WV4Hf (F-43m) / r2SCAN meta-GGA / energy above hull: 26 meV/atom / cohesive energy: 5.53 eV/atom / states at Fermi level: 1.70 per eV per atom / unenhanced Sommerfeld coefficient: 24.00 mJ/(mol K²) / density: 10.45 g/cm³ / formation energy with spin-orbit coupling: -0.027 eV/atom
a-(ZrO2)0.782(Y2O3)0.117(HfO2)0.101 / r2SCAN+rVV10 (remark: a learned potential made the glass) / vibrational entropy at 300 K: 2.32 k_B per atom / zero-point energy: 66.5 meV/atom
Ba2Sb (Fm-3m) / DFT (PBEsol) / lowest optical phonon at the zone centre (negative if imaginary): 77.94 cm⁻¹ / mean linear thermal expansion coefficient at 300 K: 12.26 10⁻⁶/K / mean Grüneisen parameter at 300 K: 1.047 / heat capacity at constant pressure at 300 K: 76.71 J/(mol K) / entropy at 298.15 K: 162.03 J/(mol K)
AlB2N3 (Imm2) / r2SCAN meta-GGA / lowest optical phonon at the zone centre (negative if imaginary): 367.7 cm⁻¹ / mean linear thermal expansion coefficient at 300 K: 2.557 10⁻⁶/K / mean Grüneisen parameter at 300 K: 0.930 / heat capacity at constant pressure at 300 K: 66.66 J/(mol K) / entropy at 298.15 K: 35.058 J/(mol K)
InMgLa (P-62m) / r2SCAN meta-GGA / energy above hull: 0.0 meV/atom / cohesive energy: 3.22 eV/atom / states at Fermi level: 0.14 per eV per atom / unenhanced Sommerfeld coefficient: 0.96 mJ/(mol K²) / density: 5.36 g/cm³
Ga3Ag3Mg10 (P-62m) / r2SCAN meta-GGA / energy above hull: 22 meV/atom / cohesive energy: 2.29 eV/atom / states at Fermi level: 0.24 per eV per atom / unenhanced Sommerfeld coefficient: 9.1 mJ/(mol K²) / density: 4.06 g/cm³
Cr3V (Cmcm) / r2SCAN meta-GGA / energy above hull: 27 meV/atom / cohesive energy: 3.76 eV/atom / states at Fermi level: 0.57 per eV per atom / unenhanced Sommerfeld coefficient: 5.32 mJ/(mol K²) / density: 6.67 g/cm³
GaRhSc2 (P4/mmm) / r2SCAN meta-GGA / energy above hull: 45 meV/atom / cohesive energy: 4.92 eV/atom / states at Fermi level: 0.51 per eV per atom / unenhanced Sommerfeld coefficient: 4.80 mJ/(mol K²) / density: 6.20 g/cm³
CrMoRu2N4 (P-6m2) / PBEsol+DMFT / electronic heat capacity coefficient γ: 20.800 mJ/(mol K²)
Hf3Sr2S8 (C2/m) / r2SCAN+rVV10 / isochoric heat capacity (50 K): 87 J/(mol K) / isochoric heat capacity (100 K): 182 J/(mol K) / isochoric heat capacity (200 K): 270 J/(mol K) / isochoric heat capacity (298 K): 298 J/(mol K) / isochoric heat capacity (600 K): 317 J/(mol K) / isochoric heat capacity (1000 K): 321 J/(mol K)
TaTiLuO6 (Pna21) / r2SCAN, quasi-harmonic to first order, at constant pressure, with the electrons' part, if any / heat capacity at constant pressure at 300 K by r2SCAN: 171.9 J/(mol K)
Rh2Ga2Ge (C2/m) / PBEsol+DMFT / electronic heat capacity coefficient γ: 6.220 mJ/(mol K²)
amorphous Fe65B25Ta10 / r2SCAN meta-GGA (remark: a learned potential made the glass) / vibrational entropy at 300 K: 2.98 k_B per atom / zero-point energy: 50.6 meV/atom
GaPdNi (Cm) / r2SCAN meta-GGA / energy above hull: 63 meV/atom / cohesive energy: 4.29 eV/atom / states at Fermi level: 0.38 per eV per atom / unenhanced Sommerfeld coefficient: 2.67 mJ/(mol K²) / density: 9.92 g/cm³
PdV2Ti2 (I4/mmm) / r2SCAN meta-GGA / energy above hull: 0.0 meV/atom / cohesive energy: 4.85 eV/atom / states at Fermi level: 0.89 per eV per atom / unenhanced Sommerfeld coefficient: 10.55 mJ/(mol K²) / density: 6.85 g/cm³
TiCu2O3 (Pmmn) / a learned potential, harmonic, at constant volume, without any electrons' part, on a structure that the potential relaxed and DFT didn't / harmonic heat capacity at 298 K by a learned potential: 118.2 J/(mol K)
Ga2PtRhLa (P4/nmm) / r2SCAN meta-GGA / energy above hull: 0.0 meV/atom / cohesive energy: 5.17 eV/atom / states at Fermi level: 0.43 per eV per atom / unenhanced Sommerfeld coefficient: 5.00 mJ/(mol K²) / density: 10 g/cm³ / formation energy with spin-orbit coupling: -1.019 eV/atom
La3YBi4 (Cmmm) / r2SCAN+rVV10 / energy above hull: 11 meV/atom / cohesive energy: 4.66 eV/atom / states at Fermi level: 0.09 per eV per atom / unenhanced Sommerfeld coefficient: 1.76 mJ/(mol K²) / density: 7.94 g/cm³ / formation energy with spin-orbit coupling: -1.242 eV/atom
InVZrC (P-3m1) / PBEsol+DMFT / electronic heat capacity coefficient γ: 7.612 mJ/(mol K²)
IrTaHf2 (P4/mmm) / r2SCAN meta-GGA / energy above hull: 113 meV/atom / cohesive energy: 7.45 eV/atom / states at Fermi level: 0.75 per eV per atom / unenhanced Sommerfeld coefficient: 7.08 mJ/(mol K²) / density: 16.34 g/cm³ / formation energy with spin-orbit coupling: -0.502 eV/atom
La2Ni3IrGe4 (P-4m2) / r2SCAN meta-GGA / energy above hull: 15 meV/atom / cohesive energy: 5.19 eV/atom / states at Fermi level: 0.49 per eV per atom / unenhanced Sommerfeld coefficient: 11.5 mJ/(mol K²) / density: 8.93 g/cm³ / formation energy with spin-orbit coupling: -0.746 eV/atom
Os2GdCP (Cmcm) / r2SCAN meta-GGA / vibrational entropy (50 K): 15.5 J/(mol K) / vibrational entropy (100 K): 48.0 J/(mol K) / vibrational entropy (200 K): 102.5 J/(mol K) / vibrational entropy (298 K): 142.5 J/(mol K) / vibrational entropy (600 K): 221.5 J/(mol K) / vibrational entropy (1000 K): 283.0 J/(mol K)
Nb2MoCo (P4/mmm) / PBEsol+DMFT / electronic heat capacity coefficient γ: 12.548 mJ/(mol K²)
a-(HfO2)0.767(MgO)0.197(Al2O3)0.036 / r2SCAN+rVV10 (remark: a learned potential made the glass) / vibrational entropy at 300 K: 2.33 k_B per atom / zero-point energy: 69.4 meV/atom